r2SCAN meta-GGA predicts that BaHf₂CuP₄ (space group Cmcm, no. 63) has a ρλ product along the least favorable axis of 61.4 ×10⁻¹⁶ Ω m².

r2SCAN meta-GGA predicts that WNiPt₂ (space group Pmmm, no. 47) has a ρλ product along the least favorable axis of 10.7 ×10⁻¹⁶ Ω m².

r2SCAN meta-GGA predicts that SrNbGe₃ (space group P6₃/mmc, no. 194) has a ρλ product along the least favorable axis of 33.6 ×10⁻¹⁶ Ω m².

r2SCAN meta-GGA predicts that Pd5AgAl6 (space group P2/m) has a ρλ product along the least favorable axis of 10.5 ×10⁻¹⁶ Ω m².

r2SCAN meta-GGA predicts that Au₂ZnAl (space group P4mm, no. 99) has a ρλ product along the least favorable axis of 12.7 ×10⁻¹⁶ Ω m².

r2SCAN meta-GGA gives V₁₂CrSi₃ (space group Pmmm, no. 47) a ρλ product along the least favorable axis of 18.9 ×10⁻¹⁶ Ω m² and a current spin polarisation P of -24 %.

r2SCAN meta-GGA gives CaZn₄ (space group I4/mmm, no. 139) a ρλ product along the least favorable axis of 12.8 ×10⁻¹⁶ Ω m².

r2SCAN meta-GGA gives BaSrAuSi₃ (space group Fmmm, no. 69) a ρλ product along the least favorable axis of 149 ×10⁻¹⁶ Ω m².

r2SCAN meta-GGA gives SrNiZn₂ (space group Cmcm, no. 63) a ρλ product along the least favorable axis of 25.9 ×10⁻¹⁶ Ω m².

r2SCAN meta-GGA gives Zr₄CrZn₃ (space group P4/mmm, no. 123) a ρλ product along the least favorable axis of 58.8 ×10⁻¹⁶ Ω m² and a current spin polarisation P of -33 %.

r2SCAN meta-GGA gives YAm₆O₁₂ (space group R-3, no. 148) a ρλ product along the least favorable axis of 70.0 ×10⁻¹⁶ Ω m² and a current spin polarisation P of 100 %.

r2SCAN meta-GGA gives LaNi₄Rh (space group Cmmm, no. 65) a ρλ product along the least favorable axis of 13.9 ×10⁻¹⁶ Ω m² and a current spin polarisation P of -6 %.

r2SCAN meta-GGA gives CuZn₂Ga (space group Pmmn, no. 59) a ρλ product along the least favorable axis of 13.6 ×10⁻¹⁶ Ω m².

r2SCAN meta-GGA predicts that La₂Zn₅In (space group Cmcm, no. 63) has a ρλ product along the least favorable axis of 31.8 ×10⁻¹⁶ Ω m².

r2SCAN meta-GGA predicts that Ce2BeSiC (space group P21/m) has a ρλ product along the least favorable axis of 45.9 ×10⁻¹⁶ Ω m² and a current spin polarisation P of -36 %.

r2SCAN meta-GGA gives Ca₃RhIn (space group Fmmm, no. 69) a ρλ product along the least favorable axis of 28.3 ×10⁻¹⁶ Ω m².

r²SCAN+rVV10 predicts that HfTaTe₄ (space group P2/m, no. 10) has a ρλ product along the least favorable axis of 231 ×10⁻¹⁶ Ω m².

r2SCAN meta-GGA gives Sr₃Au₇Ge₄ (space group Imm2, no. 44) a ρλ product along the least favorable axis of 36.6 ×10⁻¹⁶ Ω m².

r2SCAN meta-GGA predicts that ZrPt₅Au₂ (space group Fmmm, no. 69) has a ρλ product along the least favorable axis of 29.7 ×10⁻¹⁶ Ω m².

r2SCAN meta-GGA gives BaNi4Ga6 (space group P-6m2) a ρλ product along the least favorable axis of 28.6 ×10⁻¹⁶ Ω m².

r2SCAN meta-GGA predicts that Ca₅PdPt₄ (space group P4/mmm, no. 123) has a ρλ product along the least favorable axis of 32.2 ×10⁻¹⁶ Ω m².

r2SCAN meta-GGA gives Ba3AgAu2 (space group Cmmm) a ρλ product along the least favorable axis of 16.5 ×10⁻¹⁶ Ω m².

r2SCAN meta-GGA gives ZrTi₂Ni₆ (space group P-1, no. 2) a ρλ product along the least favorable axis of 22.1 ×10⁻¹⁶ Ω m².

r2SCAN meta-GGA predicts that Ti₃Mo₃B₄ (space group Amm2, no. 38) has a ρλ product along the least favorable axis of 23.3 ×10⁻¹⁶ Ω m².

r²SCAN+rVV10 gives NbSe₃ (space group Cmcm, no. 63) a ρλ product along the least favorable axis of 82.0 ×10⁻¹⁶ Ω m².

r2SCAN meta-GGA gives La₅Sc₄Ga₄ (space group I4/m, no. 87) a ρλ product along the least favorable axis of 55.8 ×10⁻¹⁶ Ω m² and a current spin polarisation P of 32 %.

r2SCAN meta-GGA predicts that YCu₂S₃ (space group C2/m, no. 12) has a ρλ product along the least favorable axis of 43.8 ×10⁻¹⁶ Ω m².

r2SCAN meta-GGA gives LaRuP₂ (space group P2₁/m, no. 11) a ρλ product along the least favorable axis of 53.8 ×10⁻¹⁶ Ω m².

r2SCAN meta-GGA predicts that one-dimensional long-period superstructure PdCu3 (space group P4/mmm) has a ρλ product along the least favorable axis of 14.3 ×10⁻¹⁶ Ω m².

r2SCAN meta-GGA predicts that YMgPd₂In₄ (space group Amm2, no. 38) has a ρλ product along the least favorable axis of 24.1 ×10⁻¹⁶ Ω m².

r2SCAN meta-GGA predicts that NbMnAl₂ (space group P4/mmm, no. 123) has a ρλ product along the least favorable axis of 16.9 ×10⁻¹⁶ Ω m² and a current spin polarisation P of 4 %.

r2SCAN meta-GGA predicts that Ba₂SrOsO₆ (space group I4/m, no. 87) has a ρλ product along the least favorable axis of 331 ×10⁻¹⁶ Ω m².